DFT results

Task: estimate the DFT-r2SCAN result for Al2MgS4 (No. 62).
Answer: rms atomic displacement of magnesium per Cartesian direction at 298 K 0.099 angstrom, rms atomic displacement of aluminum per Cartesian direction at 298 K 0.088 angstrom and rms atomic displacement of sulfur per Cartesian direction at 298 K 0.084 angstrom

Q: What does r2SCAN+rVV10 give for TbTlP2Se6 (No. 4)?
A: The rms atomic displacement of thallium per Cartesian direction at 298 K is 0.165 angstrom, the rms atomic displacement of terbium per Cartesian direction at 298 K is 0.107 angstrom, the rms atomic displacement of phosphorus per Cartesian direction at 298 K is 0.104 angstrom and the rms atomic displacement of selenium per Cartesian direction at 298 K is 0.121 angstrom.

Task: estimate the DFT-r2SCAN result for sodalite-type Al6Cd4O12S.
Answer: rms atomic displacement of cadmium per Cartesian direction at 298 K 0.093 angstrom, rms atomic displacement of aluminum per Cartesian direction at 298 K 0.077 angstrom, rms atomic displacement of oxygen per Cartesian direction at 298 K 0.097 angstrom and rms atomic displacement of sulfur per Cartesian direction at 298 K 0.093 angstrom

Task: estimate the DFT-r2SCAN result for InCu2Y2 (No. 127).
Answer: rms atomic displacement of yttrium per Cartesian direction at 298 K 0.093 angstrom, rms atomic displacement of copper per Cartesian direction at 298 K 0.103 angstrom and rms atomic displacement of indium per Cartesian direction at 298 K 0.104 angstrom